Calculated properties

[r2SCAN] Zr2Zn2Al in P4/mbm: volume of the conventional unit cell (Z = 2) = 181.0 Å³
[r2SCAN] KBTiO4 in #82: volume of the conventional unit cell = 206.4 Å³, number of formula units Z = 2
[r²SCAN+rVV10] Cs3Tl2Br7 in #139: volume of the conventional unit cell = 952.3 Å³, number of atoms in the cell = 24
[r²SCAN+rVV10] Fe3Cu in P63/mmc (remark: doubtful): volume of the conventional unit cell (Z = 2) = 94.38 Å³
[PBEsol] Ca2Pt2Ga in Immm: volume of the conventional unit cell (Z = 2) = 206.7 Å³
[PBE] Ga4NP2Sb in P-4m2: volume of the conventional unit cell = 161.4 Å³, number of atoms in the cell = 8
[PBE] SnGeO4 in #14: volume of the conventional unit cell = 125.8 Å³, number of atoms in the cell = 12
[rev-vdW-DF2] TaMoS4 in #12: volume of the conventional unit cell (24 atoms) = 446.3 Å³, volume per atom = 18.60 Å³
[PBEsol] PdAuIn2 in #164: volume of the conventional unit cell = 83.28 Å³, number of atoms in the cell = 4
[PBEsol] Mg4HfTiSe8 in #17: volume of the conventional unit cell (28 atoms) = 666.4 Å³, volume per atom = 23.80 Å³
[r2SCAN] LaCuTeS in #14: volume of the conventional unit cell = 380.0 Å³, number of formula units Z = 4
[HISS] TaMoPt4 in Pmmm: volume of the conventional unit cell (Z = 1) = 90.88 Å³
[r²SCAN+rVV10] AgGa4S7 in #31: volume of the conventional unit cell (Z = 2) = 574.8 Å³, volume per atom = 23.95 Å³
[B3LYP] Ba2CuTeO6 in #12 (remark: it relaxed far from the starting structure): volume of the conventional unit cell (Z = 4) = 607.2 Å³, volume per atom = 15.18 Å³
[AM05] γ-TeO2: volume of the conventional unit cell = 190.4 Å³, number of formula units Z = 4
[HSE06] CsKAuAs in #40: volume of the conventional unit cell (Z = 4) = 550.7 Å³